Calculated properties

Calculations on AgMgP (space group No. 129) with LDA yield a conventional cell volume (Z = 2) of 100.7 Å³ and a volume per atom of 16.78 Å³.